| Formula | Theory | Remark | Result |
|---|---|---|---|
| amorphous hafnium yttrium magnesium oxynitride (Hf0.62Y0.2Mg0.18O1.047N0.449) | r2SCAN+rVV10 | a learned potential made the glass | mean Born charge (Hf) 4.64 e; mean Born charge (Mg) 2.14 e; mean Born charge (N) -3.11 e; mean Born charge (O) -2.53 e; mean Born charge (Y) 3.90 e |
| amorphous Nb53Ti47 oxide | r2SCAN+rVV10 | a learned potential made the glass | mean Born charge (Nb) 6.32 e; mean Born charge (O) -2.58 e; mean Born charge (Ti) 5.30 e |
| amorphous Hf0.48Ti0.22La0.2Ba0.1O1.8 | r2SCAN+rVV10 | a learned potential made the glass | mean Born charge (Ba) 2.86 e; mean Born charge (Hf) 4.86 e; mean Born charge (La) 4.24 e; mean Born charge (O) -2.45 e; mean Born charge (Ti) 4.34 e |
| amorphous hafnium silicon oxynitride (Hf0.62Si0.38O0.979N0.68) | r2SCAN+rVV10 | a learned potential made the glass | mean Born charge (Hf) 4.75 e; mean Born charge (N) -2.80 e; mean Born charge (O) -2.39 e; mean Born charge (Si) 3.43 e |
| amorphous Se0.4Ge0.37As0.23 | r2SCAN+rVV10 | a learned potential made the glass | mean Born charge (As) -0.21 e; mean Born charge (Ge) 1.99 e; mean Born charge (Se) -1.76 e |
| amorphous In0.75Hf0.25O1.63 | r2SCAN+rVV10 | a learned potential made the glass | mean Born charge (Hf) 4.90 e; mean Born charge (In) 3.31 e; mean Born charge (O) -2.28 e |
| amorphous Al0.52Ti0.26Zr0.13Bi0.09O1.7 | r2SCAN+rVV10 | a learned potential made the glass | mean Born charge (Al) 3.05 e; mean Born charge (Bi) 4.11 e; mean Born charge (O) -2.22 e; mean Born charge (Ti) 4.50 e; mean Born charge (Zr) 4.99 e |
| amorphous Sn0.29In0.28Zn0.25Ga0.18O1.52 | r2SCAN+rVV10 | a learned potential made the glass | mean Born charge (Ga) 2.99 e; mean Born charge (In) 3.26 e; mean Born charge (O) -2.08 e; mean Born charge (Sn) 4.03 e; mean Born charge (Zn) 2.18 e |
| amorphous As0.38Se0.33Si0.29 | r2SCAN+rVV10 | a learned potential made the glass | mean Born charge (As) -0.16 e; mean Born charge (Se) -1.38 e; mean Born charge (Si) 1.78 e |